DFT results

| Compound | Symmetry | Theory | Result |
|---|---|---|---|
| trigonal MoLa2O6 | No. 162 | vdW-DF-C09 | unit cell volume (9 atoms) 130.5 Å³ |
| tetragonal Au2Y3 | No. 127 | DFT-PBEsol | conventional cell volume 243.5 Å³; number of formula units Z 2 |
| Nb10Si7 | P-31m | DFT-r2SCAN | unit cell volume (17 atoms) 271.6 Å³; volume per atom 15.98 Å³ |
| tetragonal PtFeMn6 | No. 123 | DFT-r2SCAN | unit cell volume (Z = 1) 112.2 Å³; volume per atom 14.02 Å³ |
| rhombohedral CuRb3Te2 | No. 167 | r2SCAN+rVV10 | unit cell volume (hexagonal axes, 36 atoms) 1597 Å³ |
| hexagonal TiInSe2 | No. 187 | DFT-r2SCAN | unit-cell volume 95.92 Å³; number of formula units Z 1 |
| tetragonal BeGeN2 | No. 115 | DFT-HSE06 | cell volume V (4 atoms) 36.56 Å³ |
| ZrTiSi4 | C2/m | PET-OMat-S (machine-learned potential) | volume of the unit cell 375.9 Å³; number of formula units Z 4 |
| Ta2Mo2O11 | R-3m | SevenNet-l3i5+D3(BJ) (machine-learned potential) | conventional cell volume (hexagonal axes) 716.5 Å³; number of formula units Z 3; volume per atom 15.92 Å³ |
| Sn4SiGe5 | Cm | SevenNet-0 (machine-learned potential) | volume of the conventional unit cell 563.3 Å³; number of atoms in the cell 20 |
| tetragonal Au8Ta | No. 139 | DFT-r2SCAN | unit-cell volume (Z = 2) 320.3 Å³ |
| trigonal PbCdAu3 | No. 156 | MACE-MPA-0 (machine-learned potential) | unit cell volume 115.5 Å³; number of formula units Z 1 |